Computed values

Calculations on W₄MnFeB₄ (P4/m) with DFT (r2SCAN) (remark: other calculations of this phase find no net moment) yield a total magnetic moment per formula unit of 4.48 μB.
With r²SCAN+U, we obtain for Y₃Ni₃Fe₂O₁₂ (Ia3̄d) a total magnetic moment of 1.0 μB per formula unit.
With DFT (r2SCAN), we obtain for Y₂HfSnW₂O₁₂ (P2) a total magnetic moment of 0.00 μB per formula unit.
Calculations on L10 TiRh with DFT (r2SCAN) (remark: in its own antiferromagnetic order) yield a net magnetic moment of 0.00 μB per formula unit.